compound & space group & theory & result \\
\hline
Co$_{3}$MoTi$_{4}$ & P4/mmm, no. 123 & r2SCAN meta-GGA & unit-cell volume (8 atoms) 111.7 Å³ \\
Sr$_{2}$CN$_{2}$ClBr & Cm, no. 8 & OFR2 & unit-cell volume 301.8 Å³; number of formula units Z 2 \\
La3AsSe3 & R3c & r2SCAN+rVV10 & unit-cell volume (hexagonal axes, 42 atoms) 1122 Å³ \\
monoclinic barium carbonate & - & DFT (PBEsol) & unit-cell volume (10 atoms) 153.7 Å³ \\
disodium carbonate (Na$_{2}$CO$_{3}$) & C2/m, no. 12 & vdW-DF-cx & unit-cell volume (24 atoms) 280.4 Å³ \\
In$_{4}$AuIrSr$_{2}$ & Amm2, no. 38 & DFT (PBEsol) & unit-cell volume 386.7 Å³; number of formula units Z 2 \\
ZnLi$_{2}$Si & P6$_{3}$/mmc, no. 194 & r2SCAN meta-GGA & unit-cell volume 124.9 Å³; number of atoms in the cell 8; volume per atom 15.61 Å³ \\
α-plumbous fluoride & - & PET-MAD-S 1.6 (machine-learned potential) & unit-cell volume (12 atoms) 193.1 Å³ \\
Cd3TeS2 & C2 & r2SCAN+rVV10 & unit-cell volume 589.2 Å³; number of atoms in the cell 24 \\
C$_{7}$H$_{11}$NO$_{4}$ & P2$_{1}$, no. 4 & rVV10 & unit-cell volume 362.8 Å³; number of formula units Z 2 \\
CsCl-type FeCo & - & AM05 & unit-cell volume 21.77 Å³; number of formula units Z 1; volume per atom 10.88 Å³ \\
Zn$_{4}$SbPI$_{2}$ & I$\bar{4}$, no. 82 & r2SCAN meta-GGA & unit-cell volume (16 atoms) 453.6 Å³ \\
B1 barium monotelluride & - & r2SCAN meta-GGA & unit-cell volume (8 atoms) 352.2 Å³; volume per atom 44.02 Å³ \\
CrMnN$_{2}$ & I$\bar{4}$2d, no. 122 & r2SCAN meta-GGA & unit-cell volume (16 atoms) 176.5 Å³ \\
In$_{2}$AgLiSe$_{4}$ & Fmm2, no. 42 & SevenNet-0 (machine-learned potential) & unit-cell volume 891.4 Å³; number of formula units Z 4; volume per atom 27.86 Å³ \\
ScCsS$_{2}$ & C2/c, no. 15 & HSE06 hybrid DFT & unit-cell volume 598.1 Å³; number of formula units Z 4 \\